Simulation summary

## NaCaCl3 (R3c, no. 161)
r2SCAN results
volume of the unit cell (hexagonal axes): 785.2 Å³
number of atoms in the cell: 30

## NbRuSb half-Heusler
TPSS results
unit cell volume (12 atoms): 235.0 Å³

## Sn2GeTe3 (P-3m1, no. 164)
PBE results
volume of the conventional unit cell (6 atoms): 186.1 Å³

## AgCu7O4 (R-3m, no. 166)
PET-OMat-S+D3(BJ) (machine-learned potential) results
unit cell volume (hexagonal axes, Z = 3): 478.2 Å³
volume per atom: 13.28 Å³

## SrMgAu2Zn2 (P-3m1, no. 164)
PET-OMAD-S (machine-learned potential) results
unit cell volume (Z = 1): 123.0 Å³

## BaNd3ON3 (P4/mmm)
r2SCAN results
cell volume V (Z = 1): 145.7 Å³
volume per atom: 18.21 Å³

## La6RuPt (P2_1/m, no. 11)
PBEsol results
conventional cell volume (16 atoms): 473.3 Å³

## cesium lead tribromide (CsPbBr3) (Amm2, no. 38)
PBEsol results
volume of the unit cell (20 atoms): 785.1 Å³

## KNaTeO3 (P-3, no. 147)
r2SCAN results
volume of the unit cell (Z = 2): 214.6 Å³

## ZrPtPdMg (F-43m, no. 216)
r2SCAN results
conventional cell volume (Z = 4): 276.0 Å³

## niggliite (PtSn)
optB88-vdW results
cell volume V: 83.64 Å³
number of atoms in the cell: 4
volume per atom: 20.91 Å³

## CsYbI3 (Pnma, no. 62)
PET-OMat-S+D3(BJ) (machine-learned potential) results
cell volume: 833.6 Å³
number of formula units Z: 4

## MgGe3O4 (Amm2, no. 38)
LDA results
cell volume: 218.6 Å³
number of formula units Z: 2
volume per atom: 13.66 Å³

## cubic strontium fluoride (Fm-3m, no. 225)
r²SCAN+D4 results
unit-cell volume: 193.7 Å³
number of formula units Z: 4

## LaErPAs (R3m, no. 160)
PBE results
volume of the conventional unit cell (hexagonal axes, Z = 3): 313.3 Å³
volume per atom: 26.11 Å³

## HfZrCSb (P-6m2, no. 187)
r²SCAN+D3(BJ)-ATM+SOC results
volume of the unit cell: 140.1 Å³
number of formula units Z: 2

## Lu3TlC (Pm-3m, no. 221)
r2SCAN results
cell volume: 107.2 Å³
number of formula units Z: 1

## zinc zirconate (ZnZrO3) (R3c, no. 161)
r2SCAN results
unit cell volume (hexagonal axes, 30 atoms): 351.5 Å³

## ordered GaAs0.75Sb0.25 (P3m1, no. 156)
PET-OMat-S (machine-learned potential) results
unit cell volume: 203.0 Å³
number of atoms in the cell: 8

## TiMoSi3C5 (P3m1, no. 156)
PBEsol results
conventional cell volume (10 atoms): 113.0 Å³

## In2TiCl6 (C2/m, no. 12)
rVV10 results
unit cell volume: 483.1 Å³
number of atoms in the cell: 18
volume per atom: 26.84 Å³

## Y2ScZn (P4mm, no. 99)
r2SCAN results
unit cell volume (4 atoms): 103.9 Å³
volume per atom: 25.97 Å³

## KSb (P2_1/c, no. 14)
PBEsol results
cell volume (Z = 8): 596.3 Å³

## cesium iodate (CsIO3) (R3m, no. 160)
LDA results
cell volume (hexagonal axes, Z = 3): 267.9 Å³